Formula; Symmetry; Theory; Result
cubic N3OTi4; Pm-3m; r2SCAN; "volume of the unit cell 76.08 Å³; number of formula units Z 1"
orthorhombic Li5CrCl8 (lithium chromium chloride); Cmmm; r²SCAN+U; "volume of the unit cell 531.7 Å³; number of formula units Z 2; volume per atom 18.99 Å³"
orthorhombic Mg-Ag compound MgAg; Pnma; r2SCAN; "volume of the unit cell 145.4 Å³; number of atoms in the cell 8; volume per atom 18.17 Å³"
Lu2Co5RuB4; Cmmm; MACE-MPA-0 (machine-learned potential); "volume of the unit cell 265.8 Å³; number of formula units Z 2"